With r2SCAN+rVV10, we obtain for VO(AsO4) in P-1 a magnetic moment of 0.00 μB per formula unit. With r2SCAN+D3(BJ), we obtain for Ca2Rh3Li in R-3m a magnetic moment of 0.93 μB per formula unit. Calculations on CrPbO4 in P21/c with r2SCAN+rVV10 yield a magnetic moment of 0.00 μB per formula unit. Calculations on La2Pt5B2 in P4/mmm with LDA yield a magnetic moment of 0.00 μB per formula unit. With r²SCAN, we obtain for Co2Fe5P in Cmcm a magnetic moment of 16.83 μB per formula unit. With r²SCAN, we obtain for SnCr2FeO6 in R3 (remark: another spin order may be lower) a magnetic moment of 2.0 μB per formula unit. With GGA-PBE, we obtain for PdV7 in Im-3m a magnetic moment of 0.00 μB per formula unit. With r2SCAN+rVV10, we obtain for NbLiCl6 in R3 a magnetic moment of 0.00 μB per formula unit. With HSE06, we obtain for Ti3Cu2O7 in C2/m a magnetic moment of 0.00 μB per formula unit. With r²SCAN, we obtain for PbNi2Nd4Sb3 in Amm2 (remark: 4f moments left out) a magnetic moment of 0.00 μB per formula unit. Calculations on LiCuMnSe2 in P3m1 with r²SCAN yield a magnetic moment of 0.00 μB per formula unit. With GGA-PBE, we obtain for AlCr2O5 in C2/c a magnetic moment of 0.00 μB per formula unit.